Compound & Symmetry & Theory & Net moment per formula unit [μB] \\
\hline
Co2FeSi & Fm-3m & r²SCAN & 5.99 \\
HfSnSe3 & Pnma & r²SCAN & 0.00 \\